Computed values

Ba₂Pt₆SiAs [R3̄m] | DFT (r2SCAN) | DOS at EF: 0.38 per eV per atom
La₄Ni₂Sn₅ [C2/m] | DFT (r2SCAN) | DOS at EF: 0.53 per eV per atom
Rh₂CuAl₈ [C2/m] | DFT (r2SCAN) | DOS at EF: 0.26 per eV per atom
Zn₇Ga [Fm3̄m] | DFT (r2SCAN) | DOS at EF: 0.31 per eV per atom
SrAg2Al [Pnma] | DFT (r2SCAN) | DOS at EF: 0.31 per eV per atom
NbFe2B2 [I4/mmm] | DFT (r2SCAN) | DOS at EF: 0.39 per eV per atom
Hf₂NiC [Cmcm] | DFT (r2SCAN) | DOS at EF: 0.40 per eV per atom
LaCo₄P₁₂ [Im3̄] | DFT (r2SCAN) | DOS at EF: 0.51 per eV per atom